Calculated properties

Q: What does DFT-r2SCAN give for tetragonal Tm₃Al₂(100) surface in P4₂/mnm, No. 136 (terminated by 2 Tm, with 2 Al beneath and, on the other side, terminated by 2 Al, with Tm beneath)?
A: The average surface energy of the two slab faces is 1.28 J m-2 and the mean tensile surface stress averaged over in-plane directions is 0.8 N/m.

Q: What does r2SCAN with HSE06 band edges give for a vacant nitrogen site (VN) in antiperovskite Ca₃BiN in Pm3̄m, No. 221 (growth conditions giving the lowest defect formation energy) (remark: further charges may be stable)?
A: The formation energy in the +3 charge state with the Fermi level at the valence band maximum is -0.82 eV, the formation energy in the +2 charge state with the Fermi level at the valence band maximum is -1.43 eV, the formation energy in the +1 charge state with the Fermi level at the valence band maximum is -0.91 eV and the formation energy in the 0 charge state with the Fermi level at the valence band maximum is 0.13 eV.

Q: What does DFT-r2SCAN give for orthorhombic BaCaAg₂ in Pmma, No. 51?
A: The volume per atom is 32 Å³/atom.

Task: estimate the r2SCAN+rVV10 result for Ba3GeCl2 in C2/c.
Answer: volume per atom 36 Å³/atom